DFT results

Ta4ScC4 [I4/m, no. 87] by r2SCAN meta-GGA -> interband ε2 (3 eV) 11, interband ε2 (5 eV) 10
Bi2Pt7YP2 [I4/mmm, no. 139] by r2SCAN meta-GGA -> interband ε2 (3 eV) 14, interband ε2 (5 eV) 6.8
AgSr2 [C2/m, no. 12] by r2SCAN meta-GGA -> interband ε2 (0.5 eV) 67, interband ε2 (0.75 eV) 44, interband ε2 (1 eV) 24, interband ε2 (1.25 eV) 16, interband ε2 (1.5 eV) 10, interband ε2 (2 eV) 6.0
Sr2Ir4SnSb3 [P-4m2] by r2SCAN meta-GGA -> interband ε2 (0.5 eV) 59, interband ε2 (0.75 eV) 54, interband ε2 (1 eV) 32, interband ε2 (1.25 eV) 28, interband ε2 (1.5 eV) 20, interband ε2 (2 eV) 12